{"compound": "ZrTi2Ni(112) slab", "space_group": "Cmcm", "system": "non-spin-polarized", "method": "DFT-r2SCAN", "surface energy [J/m2]": 2.1}
{"compound": "SrCaAuBi(112) slab", "space_group": "P4/nmm", "method": "DFT-r2SCAN", "surface energy [J/m2]": 0.6}
{"compound": "B2 TiZn", "space_group": "Pm-3m", "system": "(210) surface", "method": "DFT-r2SCAN", "surface energy [J/m2]": 2.2}
{"compound": "Sr3NiInO6", "space_group": "C2/c", "system": "(001) surface, ending in half a plane of Ni over O", "method": "r2SCAN+U", "surface energy [J/m2]": 1.3}
{"compound": "Co2Pt2NiAl(110) slab", "space_group": "P4mm", "system": "slab thickness = 3.8 Å", "method": "DFT-r2SCAN", "surface energy [J/m2]": 2.0}
{"compound": "YP5(10-2) slab", "space_group": "P21/m", "system": "terminated by half a plane of P over YP2", "method": "DFT-r2SCAN", "surface energy [J/m2]": 0.9}
{"compound": "Y3FeAg(010) slab", "space_group": "P21/m", "system": "slab thickness = 5.7 Å", "method": "DFT-r2SCAN", "surface energy [J/m2]": 1.1}
{"compound": "AgBiSTe(100) slab", "space_group": "P4/nmm", "system": "slab thickness = 11.7 Å", "method": "r2SCAN+SOC", "remark": "doubtful: it includes the strain energy of another functional's geometry", "surface energy [J/m2]": 0.2}
{"compound": "Ag3Cu4(100) slab", "space_group": "I4/mmm", "system": "slab thickness = 4.2 Å", "method": "HSE12s", "remark": "doubtful: it includes the strain energy of another functional's geometry", "surface energy [J/m2]": 1.1}
{"compound": "Rb2GeBr6(331) slab", "space_group": "Fm-3m", "method": "r2SCAN+rVV10", "surface energy [J/m2]": 0.2}
{"compound": "RhSn4", "space_group": "P4/nbm", "system": "(100) surface, 12.6 Å film", "method": "PET-OMat-S (machine-learned potential)", "surface energy [J/m2]": 0.7}
{"compound": "Ba2TiGeO6", "space_group": "Pm-3m", "system": "(110) surface", "method": "r2SCAN+rVV10", "surface energy [J/m2]": 1.4}
{"compound": "TiV2O3(01-12) slab", "space_group": "P-3m1", "method": "DFT-r2SCAN", "surface energy [J/m2]": 1.3}
{"compound": "Ti4Ge3Sb5(100) slab", "space_group": "P-42m", "method": "DFT-r2SCAN", "surface energy [J/m2]": 1.0}
{"compound": "Cu2Al2Te3Se(20-1) slab", "space_group": "C2", "method": "DFT-r2SCAN", "surface energy [J/m2]": 0.4}
{"compound": "Pr2Sn3Bi(113) slab", "space_group": "Amm2", "method": "DFT-r2SCAN", "surface energy [J/m2]": 0.7}
{"compound": "NiAl2GeO6(10-14) slab", "space_group": "R3", "method": "r2SCAN+U", "remark": "may be polar", "surface energy [J/m2]": 1.7}
{"compound": "IrCoAl2", "space_group": "P4/mmm", "system": "(110) surface, 6.2 Å film", "method": "DFT-PBEsol", "surface energy [J/m2]": 2.4}
{"compound": "Bi23IrO36(21-2) slab", "space_group": "P1", "method": "DFT-r2SCAN", "surface energy [J/m2]": 0.4}
{"compound": "Ba6Sr2Pd(111) slab", "space_group": "Fm-3m", "system": "slab thickness = 21.6 Å", "method": "DFT-PBEsol", "surface energy [J/m2]": 0.3}
{"compound": "Y8Al(101) slab", "space_group": "I4/mmm", "system": "slab thickness = 8.7 Å", "method": "DFT (LDA)", "remark": "doubtful: it includes the strain energy of another functional's geometry", "surface energy [J/m2]": 1.2}
{"compound": "chalcopyrite-type LiPN2(110) slab", "system": "terminated by N over LiP", "method": "DFT-r2SCAN", "surface energy [J/m2]": 2.1}
{"compound": "Ni2B(110) slab", "space_group": "Fm-3m", "system": "slab thickness = 8.5 Å", "method": "PET-OMat-S (machine-learned potential)", "surface energy [J/m2]": 2.2}
{"compound": "Nb3B2(110) slab", "space_group": "P4/mbm", "system": "terminated by half a plane of Nb over Nb", "method": "DFT-r2SCAN", "surface energy [J/m2]": 3.5}